## K3H2Br (space group P-3m1)
r2SCAN+rVV10 results
energy above hull: 26 meV/atom
cohesive energy: 2.33 eV/atom
density: 2.07 g/cm³

## C₃HITe₃ (space group P2₁/c, no. 14), external pressure of 4 GPa
HSEsol+SOC results
calculated band gap: 0.92 eV

## SrMnSi2O6 (space group C2/c)
r2SCAN+U results
elastic constant (C44): 63.4 GPa
elastic constant (C55): 56.4 GPa
elastic constant (C66): 65.3 GPa
elastic constant (C15): 11.5 GPa
elastic constant (C25): 2.6 GPa
elastic constant (C35): 24.0 GPa

## TiSn₃S₃Se₅ (space group P3m1, no. 156)
rVV10 results
remark: doubtful: the gap is so narrow that the bands may be inverted
mean electron mass: 0.60 electron masses

## face-centered cubic Pd(110) on top of cubic perovskite RbGeI₃(110)
r2SCAN+rVV10 results
shortest distance across: 2.38 Å
interface dipole: -0.64 eV

## cubic TiAl₃, +4.5% shear deformation between [110] and [001]
PET-MAD-S 1.6 (machine-learned potential) results
lowest optical phonon at the zone centre (negative if imaginary): 263.5 cm⁻¹

## GaPSeS₃ (space group P1, no. 1), Se interstitial (Seᵢ)
r2SCAN with HSE06 band edges results
remark: further charges may be stable
transition level above valence band (+2/0): 0.60 eV
transition level below conduction band (+2/0): 2.54 eV
transition level above valence band (0/-2): 2.94 eV
transition level below conduction band (0/-2): 0.19 eV

## ScPdCu₂Ni₂ (space group Imm2, no. 44)
GGA-PBEsol results
density of states within about 0.4 eV of the Fermi level: 0.807 states/eV per atom
shear modulus (Hill average): 77.89 GPa
Young's modulus (Hill average): 202.9 GPa
highest zone-centre vibration of the computed cell: 371.0 cm⁻¹
energy of mixing from ScPdNi4 and ScPdCu4 in the F-43m structure: -9.641 meV/atom
Poisson's ratio (Hill average): 0.302

## PdAu₃Bi₄ (space group Pmm2, no. 25)
r2SCAN meta-GGA results
states at Fermi level with spin-orbit coupling: 0.49 per eV per atom

## K2MgPb (space group Cmcm)
r2SCAN meta-GGA results
quadrupole coupling size (Mg): 17.7 MHz
highest NQR line (Mg): 5.29 MHz
field gradient Vzz (Pb): 7.55 ×10²¹ V/m²
field gradient's asymmetry (Pb): 0.31

## ScGaCr₂O₆ (space group R3, no. 146)
r2SCAN+U results
volume: 10.2 Å³ per atom

## CsTl2AsO4 (space group Imm2)
r2SCAN meta-GGA results
electron mass (along b): 0.30 m_e
electron mass (along a): 0.50 m_e
electron mass (along c): 0.85 m_e